Simulation summary

* Ca3AsN (space group Pnma, no. 62), nitrogen interstitial (N_i): r2SCAN with HSE06 band edges (remark: further charges may be stable) unpaired electrons (charge +1) 2, unpaired electrons (charge -1) 0.00
* Y3LaO6 (space group C2, no. 5), nitrogen-on-oxygen substitution (N_O), 4c position, (x, y, z) = (0.16, 0.41, 0.02): r2SCAN with HSE06 band edges (remark: further charges may be stable) unpaired electrons (charge +2) 1, unpaired electrons (charge 0) 1, unpaired electrons (charge -1) 0.00
* Y2BaK7B15O30 (space group R32, no. 155), fluorine-on-oxygen substitution (F_O), 18f site, fractional coordinates 0.04, 0.15, 0.63: r2SCAN with HSE06 band edges unpaired electrons (charge +1) 0.00, unpaired electrons (charge 0) 1, unpaired electrons (charge -1) 0.00
* Zr2ON2 (space group P1, no. 1), zirconium interstitial (Zr_i): r2SCAN with HSE06 band edges (remark: further charges may be stable) unpaired electrons (charge +4) 0.00, unpaired electrons (charge +3) 1, unpaired electrons (charge +2) 0.00, unpaired electrons (charge +1) 1, unpaired electrons (charge 0) 0.00